Q: What does PBEsol+DMFT give for LiZnSc$_{4}$Ni$_{2}$ (#123)?
A: The γ$_{el}$ is 14.656 mJ/(mol K²).

Task: estimate the a learned potential, harmonic, on a structure that the potential relaxed and DFT didn't result for Ba2Nd7P6 (R-3m) (element: Ba).
Answer: ω$_{upper}$/ω$_{lower}$ of the lowest phonon gap (MLIP, 1 if none) 1.31, E$_{ZP}$ (ML potential) 29.1 meV/atom, harmonic lattice entropy at 298 K from ML force field phonons 556 J/(mol K) and average vibrational frequency of Ba from a machine-learning potential 56 cm^-1

Q: What does r2SCAN give for NiPt$_{2}$ (#71)?
A: The ΔE$_{hull}$ is 55 meV/atom, the cohesive energy E$_{c}$ is 5.41 eV per atom, the DOS at E$_{F}$ is 1.03 per eV per atom, the unenhanced Sommerfeld coefficient γ is 7.32 mJ/(mol K²), the crystal density is 17.78 g/cm³ and the energy of formation including the spin-orbit interaction is -0.062 eV per atom.

Task: estimate the r2SCAN result for OsTe$_{2}$ (#58).
Answer: constant-volume heat capacity (Cv, 50 K) 20.1 J/(mol K), constant-volume heat capacity (Cv, 100 K) 49.2 J/(mol K), constant-volume heat capacity (Cv, 200 K) 66.9 J/(mol K), constant-volume heat capacity (Cv, 298 K) 71.1 J/(mol K), constant-volume heat capacity (Cv, 600 K) 73.8 J/(mol K) and constant-volume heat capacity (Cv, 1000 K) 74.4 J/(mol K)